DFT results

Ag2HfTe3 (C2/m) was studied in r2SCAN+rVV10, where its electron m* (∥ b) equals 0.45 m₀, its electron effective mass m_e* at 14° to [101] equals 1.6 m₀ and its effective mass m_n* for electrons 31° away from the c axis equals 6.3 m₀.
Within r²SCAN, H6O6PtRb2 (R-3) is found to have a V/N of 11.0 Å^3/atom.
Within r2SCAN and r2SCAN+rVV10, Cl6Cs2Th (P-3m1) is found to have an ε_s of 6.7.
Within HSE, Zn4B6O12S (I-43m) is found to have a theoretical band gap of 6.54 eV.
Y5NiIr4 (P4/mmm) was studied in r²SCAN, where its V_zz at the Ni nucleus equals -0.97 ×10²¹ V/m², its quadrupole asymmetry parameter for nickel equals 0.00, its Ni NQCC (absolute value) equals 3.80 MHz and its highest nuclear quadrupole resonance frequency of nickel equals 1.90 MHz.
Within SevenNet-l3i5 (machine-learned potential), Ge2Si (I4/mcm) is found to have a frequency of the lowest Γ-point optical mode (negative values denote imaginary frequencies) of -104.3 cm⁻¹.
Within r²SCAN, the neutral Zr vacancy (V_Zr) (site 1 of 2) in CuGaZr (P-6m2) (vs. pure elements, 36 atoms/cell) is found to have an E_form of 3.88 eV.
Within r²SCAN, Cr5Se4Te4 (C2/m) is found to have a logarithmic volume derivative of the magnetic moment of 0.52 and a bulk modulus (K) of 48.9 GPa.
C7H12O2 (P2_1) was studied in r2SCAN+rVV10, where its shortest C–H bond length equals 1.09 Å and its shortest C–O bond length equals 1.22 Å.
Within r²SCAN, a Ca3Ir3Zn(001) slab (Cmcm) (outermost layer half a plane of Zn, subsurface Ir) is found to have a work function Φ of 3.78 eV.
Within HISS, Zr2CoRuSi2 (C2/m) is found to have a theoretical band gap of 0.00 eV.
Within GGA-PBEsol, CoNiSi2 (P21) (+5.4% shear strain between [010] and [001]) is found to have a theoretical band gap of 0.00 eV.
BaLaPd2Sn4 (Amm2) was studied in r²SCAN, where its plasma frequency ω_p equals 4.28 eV, its rms band velocity at the Fermi level equals 6.87 ×10⁵ m/s, its bulk resistivity × electron mean free path equals 18.9 ×10⁻¹⁶ Ω m², its lowest plasma frequency ω_p equals 2.94 eV, its largest principal plasma frequency equals 5.04 eV and its resistivity × MFP along the best axis equals 13.4 ×10⁻¹⁶ Ω m².
Within r2SCAN+rVV10, Ca2In3Bi3 (Pmmm) is found to have an imaginary part of the dielectric constant due to interband transitions at 3 eV of 8.2 and an imaginary part of the dielectric constant due to interband transitions at 5 eV of 5.3.
Within r²SCAN, LaCuAsF (P4/nmm) is found to have a V_zz at the F nucleus of 1.14 ×10²¹ V/m² and a quadrupole asymmetry parameter for fluorine of 0.00.
Within HSE06 with spin-orbit coupling where it matters, averaged at 300 K, over all directions, BeS2Zn (Cm) is found to have an average effective mass of holes with the HSE06 hybrid functional of 0.59 m₀.